First-principles data

Crystal  Symmetry  Functional  Result
Lu2Si2O7  Fd-3m  optPBE-vdW  m_e* 1.21 mₑ
gadolinium copper silicide (GdCu2Si2)  No. 139  r2SCAN meta-GGA  density of states at the Fermi energy 0.24 per eV per atom